DFT results

According to DFT-r2SCAN, Ba3Rh (space group Immm) has a unit-cell volume of 387.5 Å³, a number of atoms in the cell of 8 and a volume per atom of 48.44 Å³. According to TM, FeMn₅ (space group P6̄2m) has a unit cell volume of 61.97 Å³ and a number of formula units Z of 1. According to MACE-MPA-0 (machine-learned potential), MnP-type nickel monosilicide has a volume of the conventional unit cell (8 atoms) of 96.62 Å³ and a volume per atom of 12.08 Å³. At the DFT (LDA) level, Ca₂BaSi₆ (space group R3̄) shows a conventional cell volume (hexagonal axes, 27 atoms) of 584.6 Å³ and a volume per atom of 21.65 Å³.